Computed values

LiGe in #141 | DFT (r2SCAN) | enthalpy of formation -0.27 eV atom⁻¹
RuAl2 in #139 | DFT-PBEsol | mean atomic volume 13.7 Å³/atom
NaNb2O4 in #187 | DFT (r2SCAN) | magnetic moment 0.04 Bohr magnetons per atom
LiCaGa in #62 | DFT-PBEsol | theoretical density 2.94 g/cm^3 | Fermi-level density of states 0.56 per eV per atom
ordered W0.5Mo0.5Ru in #25 | DFT (r2SCAN) | mean atomic volume 14.7 Å³/atom
Ba3SrCuO5 in Cmcm | DFT (r2SCAN) | min(E_non-FM) − E_FM -76.2 meV per magnetic atom
W2Fe3Si in #194, without spin polarization | DFT (r2SCAN) | shear elastic modulus 132 GPa | Young's modulus 349 GPa
NaLaSiSe4 in Ama2 | hybrid DFT (HSE06) | calculated band gap 2.79 eV
zircon-type CaCrO4 | RPBE (remark: doubtful: it includes the strain energy of another functional's geometry) | enthalpy of formation -2.26 eV atom⁻¹ [experiment: formation enthalpy -1379 kJ/mol (tetragonal)]
orthorhombic Y2TiO5 in #62 | DFT (r2SCAN) | ε_s 14.8
NbTiCN in #156 | DFT-PBEsol | resistivity ρ at 300 K 70.6 uOhm cm
LuScF6 in #225 | DFT (r2SCAN) | theoretical density 3.89 g/cm^3 | decomposition energy (negative if stable) 38 meV/atom | atomization energy per atom 5.99 eV atom⁻¹
BeZnS2 in #160, +1% uniaxial strain parallel to [0001] | DFT-PBEsol | energy difference ΔE with respect to the unstrained lattice 0.741 meV/atom | axial stress under uniaxial loading (tensile positive) 1.562 GPa
ScMg4Rh6P6 in #229 | PBEsol, at 300 K with vibrations | V(300 K) from PBEsol including phonons 15.09 Å³/atom
Ca4P2O in I4/mmm | r2SCANh | calculated minimum direct band gap 2.39 eV | theoretical density 2.62 g/cm^3 | decomposition energy (negative if stable) -35 meV/atom
Sr2FeRhO6 in #12 | r2SCAN+U | enthalpy of formation -2.11 eV atom⁻¹